{"formula": "C8H21NO4S", "sg": "#2", "xc": "r²SCAN with spin–orbit coupling", "spin splitting of the valence band [meV]": 0.00, "spin-splitting parameter α of the valence band [eV Å]": 0.00, "conduction-band spin splitting [meV]": 0.00, "k-linear conduction-band spin-splitting coefficient [eV Å]": 0.00}
{"formula": "KRbSiTeS2", "sg": "#12", "xc": "r²SCAN with spin–orbit coupling", "spin splitting of the valence band [meV]": 0.00, "spin-splitting parameter α of the valence band [eV Å]": 0.00, "conduction-band spin splitting [meV]": 0.00, "k-linear conduction-band spin-splitting coefficient [eV Å]": 0.00}